## monoclinic Mg2Zn6SeSTe6 (Cm)
PBEsol results
conventional cell volume: 867.6 Å³
number of formula units Z: 2